Calculated properties

AlAsO4 (P-1); r2SCAN; total magnetization per formula unit: 0.00 μB
Cu₂VTe₃ (#11); LDA (remark: other calculations of this phase find no net moment); total magnetization per formula unit: 1.23 μB
MnFe₄Co₁₅ (#123); PBEsol (remark: another spin order may be lower); total magnetization per formula unit: 27.98 μB
Nb₅Se₄ (#87); r2SCAN; total magnetization per formula unit: 0.00 μB
BaScInSe₄ (#62); r²SCAN+rVV10; total magnetization per formula unit: 0.00 μB
Fe₁₄CoPd (#221); LAK (remark: another spin order may be lower); total magnetization per formula unit: 40.15 μB
MnFe₃Ni₄ (#139); revTPSS; total magnetization per formula unit: 13.96 μB
Li₂Hg₂GeTe₅ (#1); r2SCAN; total magnetization per formula unit: 0.00 μB